rubidium neptunium sulfide (Rb₄Np₃S₁₀) (space group I4/mmm)
functional: r²SCAN+rVV10
conventional cell volume: 983.3 Å³
number of formula units Z: 2

lithium silver antimonide (Li₅AgSb₂) (space group P4̄m2)
functional: r2SCAN meta-GGA
conventional cell volume: 142.4 Å³
number of formula units Z: 1

VOs₂Al intermetallic (space group Fm3̄m)
functional: DFT-LDA
conventional cell volume: 211.2 Å³
number of formula units Z: 4

Co3Ni5Si3Ge (space group Pm)
functional: GFN1-xTB (tight binding)
conventional cell volume (Z = 1): 137.2 Å³

HfZr₂CN₂ (space group P3m1)
functional: DFT (PBE)
conventional cell volume: 73.83 Å³
number of formula units Z: 1

lead silicide (PbSi₉) (space group I4̄)
functional: r2SCAN meta-GGA
conventional cell volume: 431.6 Å³
number of formula units Z: 2

MoNi₂ intermetallic (space group P6/mmm)
functional: rMS-RPBEl
conventional cell volume: 36.01 Å³
number of formula units Z: 1

Sr2TiBiSe6 (space group R-3)
functional: MACE-MPA-0 (machine-learned potential)
conventional cell volume (hexagonal axes): 858.6 Å³
number of formula units Z: 3